Simulation summary

With SevenNet-l3i5 (machine-learned potential), we obtain for Mn5HgSe3Te3 [P3m1] a volume of 29.8 Å³ per atom. With r2SCAN+D4, we obtain for BeZnTe2 [Pmn21] (remark: doubtful: it includes the strain energy of another functional's geometry) an energy relative to the P-4m2 structure of -4.91 meV/atom. Calculations on BaCu2Sb2Se6 [P-1] with r2SCAN+rVV10 yield a hole mass (at 21° from c) of 0.73 m_e, a hole mass (at 19° from [1−10]) of 0.91 m_e and a hole mass (at 24° from [110]) of 3.1 m_e. With r2SCAN, we obtain for YNi3Al2 [P6/mmm] a unscreened plasma energy of free electrons of 5.38 eV, a least unscreened plasma energy over polarisations of 3.56 eV, a lowest plasmon of 15.90 eV, a plasmonic quality −ε1/ε2 at 633 nm of 0.54, a sunlight absorbed by an opaque piece of 39 % and a daylight through a 10 nm film of 44 %. With r2SCAN, we obtain for actinium bromide (AcBr3) [R-3c] a density-of-states mass of the electrons of 1.88 mₑ, a density-of-states mass of the holes of 15.29 mₑ, an electrons' least distance to the next band, among the states near their edge of 0.15 eV, an electron mass in the lightest direction of 0.89 mₑ, an electron mass in the heaviest direction of 1.00 mₑ and a distance from the electrons' edge to the other spin's of 0.00 eV. With r2SCAN, we obtain for Y5IrCu4 [P4/mmm] an elastic constant (C11) of 118 GPa, an elastic constant (C12) of 72.6 GPa, an elastic constant (C13) of 57.1 GPa, an elastic constant (C33) of 130 GPa, an elastic constant (C44) of 38.1 GPa and an elastic constant (C66) of 37.5 GPa. Calculations on MnCrTe3 [R-3] with r2SCAN+rVV10 yield a plasma frequency of 2.16 eV, a rms Fermi velocity of 4.08 ×10⁵ m/s, a resistivity times mean free path of 46.3 ×10⁻¹⁶ Ω m², a lowest plasma frequency of 2.07 eV, a highest plasma frequency of 2.33 eV and a resistivity times mean free path along best axis of 42.4 ×10⁻¹⁶ Ω m². Calculations on La2SnO5 [Pnma] with HSE06 yield a calculated least direct gap of 4.63 eV. With r2SCAN, we obtain for CuAgCoBr4 [I-4] a calculated band gap of 1.24 eV. With r2SCAN, we obtain for a neutral Co vacancy defect (v_{Co}) in Mn2CoGe [Imm2] (in the cobalt-rich limit) a change of net moment of 1.2 μB. Calculations on Cr vacancy in SrCrO4 [I41/a] with r2SCAN with HSE06 band edges yield a unpaired electrons (charge +3) of 1, a unpaired electrons (charge +2) of 0.00, a unpaired electrons (charge +1) of 1, a unpaired electrons (charge 0) of 0.00, a unpaired electrons (charge -1) of 1 and a unpaired electrons (charge -2) of 0.00. With r2SCAN+rVV10, we obtain for SrIn4Se7 [Pmn21] a hole mass (along b) of 0.68 m_e, a hole mass (along c) of 1.4 m_e and a hole mass (along a) of 6.4 m_e.